Computed values

| crystal | symmetry | method | result |
|---|---|---|---|
| triclinic Ca<sub>16</sub>Hf<sub>15</sub>O<sub>48</sub>Te | P-1 | GGA-PBEsol | volume of the conventional unit cell (Z = 1) 1010 Å³; volume per atom 12.62 Å³ |
| hexagonal CrO<sub>3</sub>SbSr<sub>3</sub> | P6<sub>3</sub>/m | r2SCAN+rVV10 | volume of the conventional unit cell (16 atoms) 330.6 Å³ |
| tetragonal NbO<sub>8</sub>VY<sub>2</sub> | I-4m2 | HSE | volume of the conventional unit cell (Z = 2) 332.9 Å³ |
| cubic Cu<sub>2</sub>InMg | Fm-3m | DFT-LDA | volume of the conventional unit cell (16 atoms) 235.6 Å³ |
| tetragonal BeCl<sub>4</sub>In<sub>2</sub> | I-42m | r2SCAN+rVV10 | volume of the conventional unit cell 328.3 Å³; number of atoms in the cell 14 |
| Sr2CuGe | R3m | GGA-PBEsol | volume of the conventional unit cell (hexagonal axes) 380.6 Å³; number of atoms in the cell 12 |
| tetragonal Mn<sub>4</sub>O<sub>8</sub>Sr | I4/m | PBE+U | volume of the conventional unit cell (Z = 2) 290.7 Å³ |
| monoclinic Ag<sub>11</sub>Sb<sub>5</sub>Si<sub>6</sub>Te<sub>22</sub> | C2 | r2SCAN+rVV10 | volume of the conventional unit cell (Z = 2) 2483 Å³ |
| Rb2ZnO2 | Ibam | r2SCAN+rVV10 | volume of the conventional unit cell (Z = 4) 367.8 Å³; volume per atom 18.39 Å³ |
| orthorhombic CClIO<sub>3</sub>Tl<sub>4</sub> | Pmm2 | r2SCAN+rVV10 | volume of the conventional unit cell (10 atoms) 242.2 Å³; volume per atom 24.22 Å³ |
| zinc-blende MgSe | F-43m | PBEsol+D3 | volume of the conventional unit cell (Z = 4) 207.6 Å³; volume per atom 25.95 Å³ |
| LiBi4Nb3O14 | C2/c | r²SCAN | volume of the conventional unit cell 1202 Å³; number of atoms in the cell 88; volume per atom 13.66 Å³ |
| tetragonal CoV<sub>2</sub> | I4/mcm | r²SCAN | volume of the conventional unit cell (Z = 4) 148.7 Å³ |
| rock-salt BaS | Fm-3m | PET-MAD-S 1.6+D3(BJ) (machine-learned potential) | volume of the conventional unit cell 260.7 Å³; number of formula units Z 4; volume per atom 32.58 Å³ |
| rhombohedral S<sub>3</sub>Sb<sub>8</sub> | R-3m | r2SCAN+rVV10 | volume of the conventional unit cell (hexagonal axes, 33 atoms) 921.0 Å³ |
| trigonal CGeSi<sub>6</sub> | P3m1 | HSE12s | volume of the conventional unit cell (Z = 1) 142.1 Å³ |
| rhombohedral GeMg<sub>3</sub>Te | R3m | r2SCAN+rVV10 | volume of the conventional unit cell (hexagonal axes, Z = 3) 397.3 Å³; volume per atom 26.49 Å³ |
| hexagonal AcPt<sub>2</sub>Tl | P6<sub>3</sub>/mmc | r²SCAN | volume of the conventional unit cell (Z = 2) 190.6 Å³ |
| monoclinic N<sub>2</sub>ScY | C2/m | GGA-PBEsol | volume of the conventional unit cell (16 atoms) 204.3 Å³; volume per atom 12.77 Å³ |
| beta-LiAl | Fd-3m | AM05 | volume of the conventional unit cell (16 atoms) 252.3 Å³; volume per atom 15.77 Å³ |
| Sr3Zn3Bi | P63/m | r²SCAN | volume of the conventional unit cell (14 atoms) 432.5 Å³; volume per atom 30.89 Å³ |
| Ni2PAs | C2/m | MACE-MPA-0 (machine-learned potential) | volume of the conventional unit cell 216.1 Å³; number of formula units Z 4; volume per atom 13.51 Å³ |
| cubic Al<sub>3</sub>Co<sub>4</sub>Fe | Im-3m | GGA-PBE | volume of the conventional unit cell (16 atoms) 184.8 Å³ |
| orthorhombic As<sub>2</sub>BaPt | Cmcm | r²SCAN | volume of the conventional unit cell 426.7 Å³; number of formula units Z 4 |
| chalcopyrite P<sub>2</sub>SnZn | I-42d | PBEsol+D3(BJ) | volume of the conventional unit cell 346.4 Å³; number of atoms in the cell 16 |
| monoclinic Mg<sub>6</sub>S<sub>2</sub>SeTe<sub>3</sub> | Cm | GGA-PBEsol | volume of the conventional unit cell (24 atoms) 686.7 Å³ |
| orthorhombic CuPt<sub>2</sub>W | Pmmm | r²SCAN | volume of the conventional unit cell 57.69 Å³; number of formula units Z 1; volume per atom 14.42 Å³ |
| trigonal Mo<sub>2</sub>SSe<sub>7</sub>Ti<sub>2</sub> | P3m1 | r2SCAN+rVV10 | volume of the conventional unit cell 252.8 Å³; number of atoms in the cell 12; volume per atom 21.07 Å³ |
| orthorhombic B<sub>2</sub>Fe<sub>2</sub>V | Amm2 | r²SCAN | volume of the conventional unit cell (10 atoms) 92.00 Å³; volume per atom 9.200 Å³ |
| Ge3SnO8 | Cmmm | r²SCAN | volume of the conventional unit cell 239.5 Å³; number of formula units Z 2 |
| hexagonal O<sub>6</sub>RaSnW | P6<sub>3</sub>/mmc | r²SCAN | volume of the conventional unit cell (18 atoms) 249.8 Å³ |
| orthorhombic CuPt<sub>3</sub> | Pmmm | PET-OMat-S (machine-learned potential) | volume of the conventional unit cell (Z = 1) 59.17 Å³ |